{"compound": "hexagonal YZnSn", "space_group": "P63/mmc, #194", "method": "GGA-PBEsol", "calculated density [g/cc]": 6.956, "average nearest-neighbor distance ⟨dNN⟩ [angstrom]": 2.815, "a-axis lattice constant [angstrom]": 4.547, "lattice parameter c [angstrom]": 7.278, "Zn-site bond length averaged over the 7 nearest neighbours [angstrom]": 2.950}